Computed values

crystal & symmetry & theory & result \\
\hline
Y2CSe & R-3m & SevenNet-l3i5 (machine-learned potential) & unit cell volume (hexagonal axes) 244.0 Å³; number of atoms in the cell 12 \\
tetragonal Ir$_{3}$NiY$_{2}$Si$_{4}$ & P$\bar{4}$m2 & r²SCAN & unit cell volume (10 atoms) 162.9 Å³; volume per atom 16.29 Å³ \\
2H-WTe2 & P63/mmc & r2SCAN+rVV10 & unit cell volume (Z = 2) 155.0 Å³ \\
orthorhombic Au$_{2}$Pt$_{3}$Ti & Cmmm & r2SCAN+rVV10 & unit cell volume (12 atoms) 187.9 Å³ \\
SrSnSO6 & P312 & SevenNet-l3i5+D3(BJ) (machine-learned potential) & unit cell volume 117.2 Å³; number of atoms in the cell 9 \\
monoclinic Zn$_{13}$Au & C2/m & r²SCAN & unit cell volume 413.0 Å³; number of atoms in the cell 28; volume per atom 14.75 Å³ \\
monoclinic PtNb$_{2}$Se$_{2}$S$_{4}$ & C2/m & r2SCAN+rVV10 & unit cell volume (Z = 2) 371.3 Å³ \\
triclinic GaAl$_{3}$Bi$_{4}$O$_{12}$ & P$\bar{1}$ & LDA & unit cell volume 214.9 Å³; number of formula units Z 1; volume per atom 10.75 Å³ \\
In5AsSb4 & R3m & LDA & unit cell volume (hexagonal axes, 30 atoms) 981.9 Å³; volume per atom 32.73 Å³ \\
LaGaCO & R-3m & PBEsol & unit cell volume (hexagonal axes) 367.8 Å³; number of formula units Z 6 \\
monoclinic AlYPAs & Cm & r²SCAN & unit cell volume (16 atoms) 375.4 Å³ \\
K4NaLiP2 & C2/m & PBEsol & unit cell volume (32 atoms) 907.8 Å³; volume per atom 28.37 Å³ \\
tetragonal AlAuLa$_{2}$ & P4/mmm & r²SCAN & unit cell volume 109.4 Å³; number of formula units Z 1 \\
monoclinic VAgO$_{4}$ & C2/c & r2SCAN+U & unit cell volume 389.8 Å³; number of formula units Z 4 \\
rhombohedral Ga$_{7}$Cs & R$\bar{3}$m & r²SCAN & unit cell volume (hexagonal axes) 1104 Å³; number of atoms in the cell 48 \\
tetragonal Hg$_{2}$CuNi & P4/mmm & PBE & unit cell volume 64.79 Å³; number of formula units Z 1 \\